Calculated properties

In₆P₄SbAs in Cm, +1.5% equibiaxial strain in (010)
functional: HSE
computed band gap: 0.19 eV

FeNi₂Pt₄ in Immm
functional: r²SCAN
computed band gap: 0.00 eV

TiVO₄ in P2₁/c
functional: r²SCAN+U
computed band gap: 0.84 eV

PdAu2In4 in R-3m
functional: HSE
computed band gap: 0.00 eV

CsLiMnTe2 in I-4m2, +1.6% biaxial strain in the (001) plane, other dimensions held
functional: HSE
remark: not the ground state
computed band gap: 2.32 eV

MgBeTe₂ in Pmn2₁
functional: HSE
computed band gap: 2.72 eV

LiMnV(PO₄)₂F₂ in P1
functional: r²SCAN+U
computed band gap: 1.35 eV

SrGa₂Al₄ in Cmmm
functional: r²SCAN
computed band gap: 0.00 eV

Ag₃Mn₃VS₈ in R3̄m, +0.75% equibiaxial strain in (0001)
functional: HISS
computed band gap: 0.00 eV

SrAgSCl in P4/nmm
functional: AK13
computed band gap: 2.46 eV

K₃Na₂I₃Br₂ in I4/mmm
functional: HSE
computed band gap: 4.46 eV

Mg₄Te₃S in Cm
functional: HSE
computed band gap: 2.71 eV

AgGa₄AlSe₈ in P4̄2m, with the lattice vectors of AgIn₄AlSe₈
functional: GGA-PBEsol
computed band gap: 0.22 eV

Sc2In3N5 in Imm2
functional: r²SCAN
computed band gap: 1.31 eV

BeCd₄Te₅ in I4̄, under 2 GPa
functional: B3LYP
computed band gap: 2.33 eV

β-germanium disulfide, geometry from r2SCAN plus rVV10 nonlocal correlation
functional: DD-r²SCANH with spin-orbit coupling
computed band gap: 4.19 eV
experiment: GeS2 (amorphous, glass): optical gap 3.2 eV (approximate)